First-principles data

CrSn2 (space group P6_222), -0.75% biaxial strain in the (0001) plane by r2SCAN meta-GGA → DOS near E_F (about ±0.2 eV) 0.573 states/eV per atom, spin polarization near E_F -7.22 %, highest spin moment of any atom 3.914 Bohr magnetons
Al2LaNi5 (space group I4/mmm) by optB88-vdW → DOS near E_F (about ±0.2 eV) 0.419 states/eV per atom
Mg2PtSn (space group P6_3/mmc) by HSE06 hybrid DFT → DOS near E_F (about ±0.2 eV) 0.160 states/eV per atom
Ga3As2Sb (space group Immm), on the lattice of In3As2Sb by HSE06 hybrid DFT → DOS near E_F (about ±0.2 eV) 0.530 states/eV per atom
BInNbTi2 (space group P4/mmm) by HSE06 hybrid DFT → DOS near E_F (about ±0.2 eV) 0.528 states/eV per atom, polycrystalline shear modulus in the Voigt-Reuss-Hill approximation 91.26 GPa, Young's modulus (Voigt–Reuss–Hill average) 228.5 GPa, c11 309.3 GPa, c12 61.06 GPa, c13 77.12 GPa
C3Pb3Si2 (space group Fmm2) by vdW-DF2 → DOS near E_F (about ±0.2 eV) 0.707 states/eV per atom
Mg2Pt (space group C2/c) by DFT-LDA → DOS near E_F (about ±0.2 eV) 0.288 states/eV per atom
N2TaW (space group Imm2) by r2SCAN meta-GGA → DOS near E_F (about ±0.2 eV) 0.343 states/eV per atom, polycrystalline shear modulus in the Voigt-Reuss-Hill approximation 220.9 GPa, Young's modulus (Voigt–Reuss–Hill average) 555.0 GPa, Voigt-Reuss-Hill Poisson ratio ν_VRH 0.256, longitudinal wave speed c_L in a polycrystal 6.576 km s⁻¹, aggregate shear-wave velocity V_S 3.765 km s⁻¹